Formula	Space group	Functional	Bulk modulus [GPa]
GaBr2	C2/m	LDA	24
Heusler TbCu₂In	-	r2SCAN	96
rhombohedral palladium bromide PdBr	R$\bar{3}$m	r²SCAN+rVV10	37
tetragonal Ti$_{3}$WZn$_{2}$ intermetallic	P4/mmm	r2SCAN	133
orthorhombic CaLaAg$_{4}$ intermetallic	Imm2	r2SCAN	60
C9H9Br3N2O3	P-1	r²SCAN+rVV10	14
tetragonal Pt$_{3}$ZnAl$_{2}$ intermetallic	P4/mmm	r2SCAN	200
monoclinic (VO)$_{2}$F$_{4}$·3H$_{2}$O	C2/c	r²SCAN+U+rVV10	39